First-principles data

Formula  Symmetry  Functional  Result
Fr2Te5  C2/m  r2SCAN+rVV10  energy above the convex hull 0.0 meV/atom; ρ_calc 5.95 g/cc; SOC-corrected formation energy -0.646 eV atom⁻¹
TlCl  Cmcm  rev-vdW-DF2  softest optical mode frequency at q = 0 (negative if unstable) 21.69 cm-1
Na3PmCl6  R3  r2SCAN+rVV10  effective mass of holes in the a–b plane 10 m_0; c-axis hole effective mass 6.9 m_0
Sc12Co6Ga  Im-3  r²SCAN  net spin moment 0.05 μB per atom